Simulation summary

r²SCAN run on Co3 Fe1 Ni2 Pt2 in P-4m2, under 4 GPa finished: net moment = 1.39 μB/atom
r²SCAN run on Al1 Mn1 Pt1 Ti1 in F-43m finished: calculated band gap = 0.48 eV
mTASK run on Hf1 Nb3 S6 in R-3 finished: mean electron mass = 0.50 m_e
r²SCAN run on Bi3 O14 Sr2 V3 in P-1 finished: energy above hull = 3 meV/atom, cohesive energy = 5.33 eV/atom, density = 5.91 g/cm³, formation energy with spin-orbit coupling = -2.347 eV/atom
DD-RSH-CAM run on Cl1 Na3 O1 in Pm-3m, missing Cl atom finished: transition level above valence band (+1/0) = 4.45 eV, transition level below conduction band (+1/0) = 1.53 eV, transition level above valence band (0/-1) = 5.11 eV, transition level below conduction band (0/-1) = 0.87 eV
r²SCAN run on Cu3 Na1 O12 V4 in Im-3 finished: spin polarisation at Fermi level = -100 %
r²SCAN run on Bi2O2S in C2/c (remark: has imaginary modes) finished: most imaginary phonon frequency = -64 cm-1, highest phonon frequency = 549 cm-1, highest longitudinal phonon frequency at gamma = 549 cm-1
r2SCAN's bands with HSE06's correction to the gap (with spin-orbit coupling) run on PdBr2 (palladium(II) bromide) in Pnnm, temperature: 600, carriers: electrons, doping: 19 finished: calculated band gap with spin-orbit coupling = 1.99 eV
r2SCAN+U run on CrTa2O5N in Pmn21 finished: bulk modulus = 239 GPa
r2SCAN+U+rVV10 run on C6H14Cr3N2O10 in P-1 finished: nearest neighbours (N–H) = 1.03 Å, nearest neighbours (H–C) = 1.09 Å, nearest neighbours (Cr–O) = 1.58 Å
r²SCAN run on Ni1 Pa2 S5 Sc1 in Cmc21 finished: field gradient Vzz (Ni) = 3.21 ×10²¹ V/m², field gradient's asymmetry (Ni) = 0.51, quadrupole coupling size (Ni) = 12.6 MHz, highest NQR line (Ni) = 6.56 MHz, field gradient Vzz (Sc) = 0.83 ×10²¹ V/m², field gradient's asymmetry (Sc) = 0.70
TASK run on MgCd2S3 in Immm, +1.5% shear strain between [010] and [001] finished: calculated smallest direct gap = 1.974 eV
r²SCAN run on Zr3Ti3Ge2Si in P-62m finished: mean Bader basin volume (Zr) = 16.3 Å³, mean Bader basin volume (Ti) = 12.6 Å³, mean Bader basin volume (Ge) = 25.3 Å³, mean Bader basin volume (Si) = 24.2 Å³
HSE run on Hf1 S1 Se1 in P21/m finished: calculated band gap = 1.43 eV
r²SCAN run on Ni2 Ti1 Y1 in P4/mmm finished: electrons per atom (filled shells, Y 4d) = 2.3, band centre from the Fermi level (filled shells, Y 4d) = -2.01 eV, electrons per atom (filled shells, Ti 3d) = 2.9, band centre from the Fermi level (filled shells, Ti 3d) = -2.25 eV, electrons per atom (filled shells, Ni 3d) = 8.8, band centre from the Fermi level (filled shells, Ni 3d) = -2.14 eV
r²SCAN run on LiNbO3-type manganese metastannate finished: calculated band gap = 0.56 eV
r2SCAN+rVV10 run on Ba1 Bi3 In1 in Pmn21 finished: resistivity times mean free path along worst axis = 36.5 ×10⁻¹⁶ Ω m²
r2SCAN with HSE06 band edges run on hexagonal perovskite Ba5Ta4O15, N-on-O substitution, Wyckoff position 3e at (0.5, 0, 0) finished: transition level above valence band (+1/0) = 1.26 eV, transition level below conduction band (+1/0) = 3.27 eV, transition level above valence band (0/-1) = 1.59 eV, transition level below conduction band (0/-1) = 2.94 eV
rVV10 run on C7H8N4O in P21 finished: energy of formation = -0.19 eV/atom
HSE06+SOC run on LaSe2 (lanthanum diselenide) in P21/c, n-type carriers finished: Seebeck coefficient at 900 K (doping 1e+18 per cm³) = -21 μV/K, Seebeck coefficient at 900 K (doping 1e+19 per cm³) = -295 μV/K, Seebeck coefficient at 900 K (doping 1e+20 per cm³) = -142 μV/K
r²SCAN run on Sc4TiAl3 in P4/mmm finished: mean interband ε2 from 800 to 2500 nm = 25
r²SCAN run on C2 Nb1 Sc2 in R-3m finished: states at the Fermi level = 0.39 per eV per atom
r²SCAN run on Au1 Ga1 Ni1 in C2/m finished: interband ε2 (0.5 eV) = 88, interband ε2 (0.75 eV) = 52, interband ε2 (1 eV) = 40, interband ε2 (1.25 eV) = 46, interband ε2 (1.5 eV) = 38, interband ε2 (2 eV) = 17
r²SCAN run on Sc2In in P63/mmc, neutral In vacancy, In-rich finished: unrelaxed formation energy = 3.40 eV, change of net moment = -0.5 μB